Computed values

strontium nitrate (Sr(NO3)2) in Pa-3, cubic was studied in r2SCAN+D3, where its cell volume V equals 461.5 Å³, its number of formula units Z equals 4 and its volume per atom equals 12.82 Å³. Within r2SCAN+rVV10, lutetium oxide (Lu2O3) in Pnma, orthorhombic is found to have a conventional cell volume of 235.8 Å³, a number of formula units Z of 4 and a volume per atom of 11.79 Å³. Within PET-OMat-S (machine-learned potential), BaNi2Al9 in P6/mmm, hexagonal is found to have a unit cell volume (Z = 1) of 217.6 Å³. A-type yttrium oxide was studied in DFT (r2SCAN), where its unit-cell volume equals 67.65 Å³ and its number of formula units Z equals 1. LaY6Al2 in C2/m, monoclinic was studied in DFT (r2SCAN), where its unit-cell volume (Z = 2) equals 540.2 Å³. Within SCAN, SrPd2BiP in Fmm2, orthorhombic is found to have a conventional cell volume of 433.4 Å³ and a number of atoms in the cell of 20. Cr2O3 in R-3c was studied in hybrid DFT (HSE06), where its cell volume (hexagonal axes, 30 atoms) equals 288.3 Å³ and its volume per atom equals 9.610 Å³. MnCd2 in P4/mmm was studied in DFT-PBEsol (remark: not the ground state), where its volume of the conventional unit cell (3 atoms) equals 63.29 Å³.